With DFT-HSE06, we obtain for V5BiO10 (No. 12) a computed band gap including spin-orbit coupling of 0.93 eV.

Calculations on amorphous Ge14Si14As8Te64 with r2SCAN+rVV10 (remark: a learned potential made the glass) yield a density (d) of 4.952 g cm⁻³, a modulus of elasticity of 19.697 GPa, a mean coordination number (MCN) of 2.673, an average distance between bonded atoms of 2.604 angstrom and a ΔE_form of 0.049 eV per atom.

With DFT-r2SCAN, we obtain for Na4Cr3NpS8 (R-3m) a mean atoms-in-molecules (AIM) charge on Na of 0.86 e, a mean atoms-in-molecules (AIM) charge on Cr of 1.40 e, a mean atoms-in-molecules (AIM) charge on Np of 1.90 e and a mean atoms-in-molecules (AIM) charge on S of -1.19 e.

Calculations on Ti5BAs3 (No. 193) with DFT-r2SCAN yield a net magnetic moment μ of 0.00 Bohr magnetons per atom.

With r2SCAN+U and HSE06, we obtain for Ba2CoAs2O8 (No. 2) a band center of the strongest IR absorption of 769 1/cm, an IR intensity of the most intense mode of 929 km/mol, a sum of IR intensities of 6288 km/mol and a maximum polar-mode LO frequency ωLO of 898 1/cm.

With DFT-r2SCAN, we obtain for Fe5CrTi6 (No. 71) a mean atoms-in-molecules (AIM) charge on Ti of 1.18 e, a mean atoms-in-molecules (AIM) charge on Cr of -0.55 e and a mean atoms-in-molecules (AIM) charge on Fe of -1.31 e.

Calculations on Al2Sr3O5Cl2 (No. 19) with DFT-HSE06 yield a computed bandgap energy of 5.87 eV.

Calculations on In2Sc (No. 62) with DFT-r2SCAN yield an absorptive part of the interband relative permittivity at 3 eV of 15 and an absorptive part of the interband relative permittivity at 5 eV of 7.8.